First-principles data

We ran r²SCAN on Lu4SnC2Bi (P-6m2) and found that its lowest optical phonon frequency at Γ (imaginary shown as negative) is 38.58 cm⁻¹.
We ran PBEsol+D3 on Ca2SiF8 (C2/m) and found that its lowest optical phonon frequency at Γ (imaginary shown as negative) is 104.0 cm⁻¹.
When SrSn5Te6 (C2/m) is calculated with r²SCAN, the lowest optical phonon frequency at Γ (imaginary shown as negative) is -38.95 cm⁻¹.
When Ca2La2Ir (P4/mmm) is calculated with PET-OMat-S (machine-learned potential), the lowest optical phonon frequency at Γ (imaginary shown as negative) is 55.76 cm⁻¹.
We ran GGA-PBEsol on In3BAs2Sb2 (Cm) and found that its lowest optical phonon frequency at Γ (imaginary shown as negative) is 33.13 cm⁻¹.
When MgZnPb2Br8 (C2/m) (-3% axial strain in the [010] direction) is calculated with r2SCAN+D3(BJ), the lowest optical phonon frequency at Γ (imaginary shown as negative) is 29.01 cm⁻¹.
We ran PET-OMat-S (machine-learned potential) on Ba2CrSbO6 (Fm-3m) (+1.5% biaxial strain in the (111) plane) and found that its lowest optical phonon frequency at Γ (imaginary shown as negative) is 108.6 cm⁻¹.
We ran GGA-PBEsol on Ba4RhAsBrCl (P2/m) (+1% axial strain in the [010] direction) and found that its lowest optical phonon frequency at Γ (imaginary shown as negative) is 33.77 cm⁻¹.